Computed values

| Compound | Space group | Case | Functional | Remark | Result |
|---|---|---|---|---|---|
| In3GaN4 | Cm | at 600 K | r²SCAN | - | median mean free path of heat-carrying phonons 93 nm; κ-weighted median phonon speed 2.7 km s⁻¹; median lifetime of heat-carrying phonons 32 ps |
| rhombohedral Nd(HCO2)3 | R3m | (11-20) surface plane, O-terminated, with H, C and O beneath, from the bulk band edges | r²SCAN | 4f levels left out | surface IP 6.9 eV |